Calculated properties

ScCu$_{2}$In in P6$_{3}$/mmc was studied in r2SCAN, where its average interband dielectric loss factor ε″ over the 800–2500 nm band equals 23.